Computed values

Calculations on the (011) surface of Li5NBr2 in Immm (ending in LiBr over Li, from the bulk band edges) with DFT (r2SCAN) yield a surface ionisation energy of 4.04 eV. With DFT (r2SCAN), we obtain for K3AmO4 (potassium americium oxide) in #13 an opposite-spin valence band edge below the VBM of 1.05 eV and an energy of the other spin channel's band edge above the conduction band minimum of 2.22 eV.